{"compound": "Mo2Mn3Si", "space_group": "P63/mmc", "method": "r²SCAN", "unit cell volume (12 atoms) [Å³]": 155.6}
{"compound": "La2PtCuC", "space_group": "P4/mmm", "method": "HSE06", "unit cell volume [Å³]": 111.3, "number of atoms in the cell": 5}
{"compound": "orthorhombic calcium chloride", "space_group": "Pnnm", "method": "PET-OMat-S+D3(BJ) (machine-learned potential)", "unit cell volume [Å³]": 164.0, "number of atoms in the cell": 6, "volume per atom [Å³]": 27.33}
{"compound": "tetragonal CuHg2GaTe4", "space_group": "I-42m", "method": "PET-OMat-S (machine-learned potential)", "unit cell volume (Z = 2) [Å³]": 517.2}
{"compound": "orthorhombic InAl6P2As5", "space_group": "Imm2", "method": "PBEsol", "unit cell volume (Z = 2) [Å³]": 640.3}
{"compound": "monoclinic K9Al3H4F14", "space_group": "P21/c", "method": "r²SCAN", "conventional cell volume (Z = 2) [Å³]": 924.0}
{"compound": "TaIr", "space_group": "Pnma", "method": "PET-OMat-S (machine-learned potential)", "unit-cell volume [Å³]": 131.4, "number of formula units Z": 4}
{"compound": "PdAg2Sn4", "space_group": "R-3m", "method": "PBEsol", "unit-cell volume (hexagonal axes, Z = 3) [Å³]": 473.0}
{"compound": "tetragonal Sr4Si3O10", "space_group": "I4/mmm", "method": "r²SCAN", "unit cell volume (34 atoms) [Å³]": 364.7, "volume per atom [Å³]": 10.73}
{"compound": "ScHf2Ni9", "space_group": "R-3m", "method": "r²SCAN", "unit cell volume (hexagonal axes) [Å³]": 451.1, "number of formula units Z": 3}
{"compound": "Mg4As2Te", "space_group": "I-4m2", "method": "HSE06+D3", "unit cell volume (Z = 2) [Å³]": 352.8}
{"compound": "monoclinic Li2Tl2PaSe4", "space_group": "C2/m", "method": "r²SCAN+rVV10", "unit cell volume [Å³]": 467.6, "number of atoms in the cell": 18, "volume per atom [Å³]": 25.98}
{"compound": "rhombohedral MgLa2Te4", "space_group": "R-3m", "method": "rev-vdW-DF2", "unit cell volume (hexagonal axes) [Å³]": 740.6, "number of atoms in the cell": 21, "volume per atom [Å³]": 35.27}
{"compound": "Sr23LuSn4O32", "space_group": "Cmmm", "method": "r²SCANh", "volume of the unit cell [Å³]": 2057, "number of formula units Z": 2}
{"compound": "orthorhombic ZrAsTe", "space_group": "Immm", "method": "vdW-DF3-opt2", "unit cell volume (12 atoms) [Å³]": 272.3, "volume per atom [Å³]": 22.69}
{"compound": "cubic LiCu3ZrSe4", "space_group": "P-43m", "method": "r²SCAN", "unit cell volume (Z = 1) [Å³]": 196.3}
{"compound": "orthorhombic Mn4SnBi3", "space_group": "Pmm2", "method": "r²SCAN", "cell volume (8 atoms) [Å³]": 187.6}
{"compound": "Cu4InAu3Sn4", "space_group": "P4mm", "method": "PBE", "cell volume [Å³]": 234.4, "number of atoms in the cell": 12}
{"compound": "hexagonal SrNi2Ge", "space_group": "P63/mmc", "method": "r²SCAN+rVV10", "unit cell volume (8 atoms) [Å³]": 150.2, "volume per atom [Å³]": 18.77}
{"compound": "rhombohedral LAO", "method": "SCAN", "volume of the unit cell (hexagonal axes) [Å³]": 326.1, "number of formula units Z": 6, "volume per atom [Å³]": 10.87}
{"compound": "monoclinic sodium hafnate", "space_group": "C2/m", "method": "r²SCAN", "conventional cell volume (24 atoms) [Å³]": 293.5}
{"compound": "L12 CrPd3", "space_group": "Pm-3m", "method": "HSE06", "remark": "doubtful", "unit-cell volume [Å³]": 59.87, "number of atoms in the cell": 4}
{"compound": "cubic LiHfPtAl", "space_group": "F-43m", "method": "r²SCAN", "volume of the conventional unit cell (16 atoms) [Å³]": 257.3}
{"compound": "monoclinic hafnium orthosilicate", "space_group": "P21/m", "method": "LDA", "cell volume [Å³]": 123.5, "number of atoms in the cell": 12}